Calculations on Sn2GeSi5 (Imm2) with PBEsol yield a unit-cell volume (32 atoms) of 758.6 Å³.

Calculations on spinel In2MgSe4 with HSE06+D3 yield a volume of the conventional unit cell of 1427 Å³, a number of atoms in the cell of 56 and a volume per atom of 25.47 Å³.

With r2SCAN+rVV10, we obtain for HgAgRbCl4 (No. 11) a conventional cell volume (14 atoms) of 387.4 Å³.

Calculations on MgZr2ScN (No. 123) with LDA yield a volume of the conventional unit cell of 87.19 Å³, a number of formula units Z of 1 and a volume per atom of 17.44 Å³.

With r2SCAN, we obtain for Ba5Si2N6 (No. 12) a unit cell volume of 989.6 Å³ and a number of atoms in the cell of 52.

Calculations on In3Al3P5Bi (No. 8) with PBEsol yield a volume of the unit cell (Z = 2) of 587.1 Å³.

With AM05, we obtain for ZnRh2Ge3 (No. 42) a cell volume (Z = 4) of 366.3 Å³ and a volume per atom of 15.26 Å³.

With r2SCAN, we obtain for CaSrNI (No. 186) a unit-cell volume of 199.5 Å³ and a number of atoms in the cell of 8.